DFT results

1. LuSbO$_{4}$ (#14): HSE volume of the unit cell 292.1 Å³, number of atoms in the cell 24, volume per atom 12.17 Å³
2. GeSnO$_{4}$ (#65): PET-OMAD-S (machine-learned potential) volume of the unit cell 129.3 Å³, number of formula units Z 2, volume per atom 10.77 Å³
3. ZrCu$_{3}$Ga (#11): r²SCAN volume of the unit cell (Z = 2) 144.0 Å³
4. CuAuGeSe$_{3}$ (#14): r²SCAN+rVV10 volume of the unit cell (Z = 4) 554.6 Å³, volume per atom 23.11 Å³
5. Zr$_{5}$Sb$_{3}$O (#62): r²SCAN volume of the unit cell (36 atoms) 773.3 Å³
6. Fe$_{2}$CoPt$_{5}$ (#123): EAM (force field) volume of the unit cell (Z = 1) 107.2 Å³
7. VO (Cmcm): r²SCAN+U volume of the unit cell (8 atoms) 79.84 Å³
8. Ni$_{2}$AuIn (#119): GGA-PBEsol volume of the unit cell (Z = 2) 113.8 Å³